Simulation summary

Within r2SCAN+rVV10, RuSi(110) grown on BaAu2O4(112) is found to have a shortest interatomic distance across the interface of 1.67 Å.

Within r2SCAN+rVV10, Sb(0001) grown on BaAu2O4(110) is found to have a shortest interatomic distance across the interface of 1.95 Å and an interface dipole potential of 0.17 eV.

Within r2SCAN+rVV10, Pb(111) grown on MnPS3(001) is found to have a shortest interatomic distance across the interface of 3.51 Å and an interface dipole potential of -0.489 eV.

Within r2SCAN+rVV10, Ag(111) grown on RbLaS2(0001) is found to have a shortest interatomic distance across the interface of 3.45 Å and an interface dipole potential of 2.07 eV.

Pt(110) grown on BiGaO3(001), lattice match 2 was studied in r2SCAN+rVV10, where its shortest interatomic distance across the interface equals 1.99 Å and its interface dipole potential equals -0.374 eV.

Within r2SCAN+rVV10, F-43m SiC(100) on Fm-3m LaN(100) is found to have a shortest interatomic distance across the interface of 1.26 Å.

Within r2SCAN+rVV10, LaRh2(111) grown on Ta2O5(100) is found to have a shortest interatomic distance across the interface of 2.18 Å and an interface dipole potential of -1.52 eV.

Within r2SCAN+rVV10, YB12(111) grown on Ta2N(0001) is found to have a shortest interatomic distance across the interface of 2.38 Å.

Within r2SCAN+rVV10, Al(110) grown on CaI2(0001) is found to have a shortest interatomic distance across the interface of 3.89 Å and an interface dipole potential of 0.293 eV.

Within r2SCAN+rVV10, Nb3Au(100) grown on TeO2(100) is found to have a shortest interatomic distance across the interface of 1.83 Å and an interface dipole potential of 0.373 eV.

Within r2SCAN+rVV10, PdSb2(100) grown on FeSe2(010) is found to have a shortest interatomic distance across the interface of 2.53 Å and an interface dipole potential of -0.38 eV.

Within r2SCAN+rVV10, Pt(100) grown on ZnO(10-10) is found to have a shortest interatomic distance across the interface of 2.08 Å and an interface dipole potential of 0.662 eV.

Within r2SCAN+rVV10, CdZnTe2(001) [zincblende (100)] grown on AgInTe2(001), lattice match 4 is found to have a shortest interatomic distance across the interface of 2.78 Å.

MgAl2O4(100) grown on BaMoO4(001) was studied in r2SCAN+rVV10, where its shortest interatomic distance across the interface equals 1.86 Å.